Computed values

When Hg2HfCl5 [P-1, no. 2] is calculated with r²SCAN+rVV10, the average QTAIM atomic volume of Hg is 29.6 Å³, the average QTAIM atomic volume of Hf is 11.6 Å³ and the average QTAIM atomic volume of Cl is 29.9 Å³.